Within N12-SX, AlZr₂Ti intermetallic (space group P4/mmm, #123) (at the lattice parameters of MgZr₂Ti) is found to have a computed band gap E_g of 0.00 eV.
Sc4InN3 (space group P63/mmc) was studied in r2SCAN, where its computed band gap E_g equals 0.00 eV.
Within r2SCAN, calcium silver silicide (Ca₂AgSi₃) (space group Fmmm, #69) is found to have a computed band gap E_g of 0.00 eV.
CsRb2TlCl6 (space group R-3) was studied in HSE06, where its computed band gap E_g equals 3.93 eV.